When Au₂SbF₈ in C2/m, #12 is calculated with r²SCAN+rVV10 (remark: without LO-TO splitting), the top zone-centre optical mode is 689 cm⁻¹.
When Y₃In₃ZrTe₈ in R3̄m, #166 is calculated with r²SCAN+rVV10 (remark: without LO-TO splitting), the top zone-centre optical mode is 193 cm⁻¹.
We ran DFT-PBEsol on Mg₂PtSn in P6₃/mmc, #194 (remark: without LO-TO splitting) and found that its top zone-centre optical mode is 303 cm⁻¹.
When HfNi₂Si₂ in I4/mmm, #139 (at the lattice parameters of TiNi₂Si₂) is calculated with HISS (remark: without LO-TO splitting), the top zone-centre optical mode is 552 cm⁻¹.
When K₃H₂Cl in P3̄m1, #164 is calculated with PBEsol+D3(BJ)-ATM (remark: without LO-TO splitting), the top zone-centre optical mode is 754 cm⁻¹.
When Pt₂AgAu in P2/m, #10 (+1% biaxial strain parallel to (001)) is calculated with EAM (force field) (remark: without LO-TO splitting), the top zone-centre optical mode is 186 cm⁻¹.
We ran DFT-PBEsol on CoInAl₂ in Cmcm, #63 (remark: without LO-TO splitting) and found that its top zone-centre optical mode is 335 cm⁻¹.
We ran r²SCAN+U on MnCr(PO₄)₂ in P2₁/m, #11 (remark: without LO-TO splitting) and found that its top zone-centre optical mode is 1211 cm⁻¹.
We ran DFT-r2SCAN on Mg₃Pt₂Au in P4/mmm, #123 ((110) in-plane biaxial strain of +1.5%, no out-of-plane cell relaxation) (remark: without LO-TO splitting) and found that its top zone-centre optical mode is 302 cm⁻¹.
We ran DFT-HSE06 on MnGaGe in P4/nmm, #129 (remark: without LO-TO splitting) and found that its top zone-centre optical mode is 241 cm⁻¹.
When Hg₂PbTe₃ in Cmc2₁, #36 is calculated with PET-MAD-S 1.6+D3(BJ) (machine-learned potential) (remark: without LO-TO splitting), the top zone-centre optical mode is 143 cm⁻¹.
When W₅Pb in Cmmm, #65 is calculated with DFT-PBEsol (remark: without LO-TO splitting), the top zone-centre optical mode is 214 cm⁻¹.
When YNiP2 in I-4m2 is calculated with SevenNet-0 (machine-learned potential) (remark: without LO-TO splitting), the top zone-centre optical mode is 393 cm⁻¹.
When alpha-hafnium nitride bromide is calculated with rev-vdW-DF2 (remark: without LO-TO splitting), the top zone-centre optical mode is 674 cm⁻¹.
When Y₂AgSn in Fm3̄m, #225 is calculated with DFT-r2SCAN (remark: without LO-TO splitting), the top zone-centre optical mode is 153 cm⁻¹.
We ran DFT-PBEsol on TiZrW2N4 in Amm2 (remark: without LO-TO splitting) and found that its top zone-centre optical mode is 652 cm⁻¹.